Computed values

formula, symmetry, theory, unit cell volume [Å³], number of formula units Z
FeB-type HfSi, Pnma, r²SCAN, 135.1, 4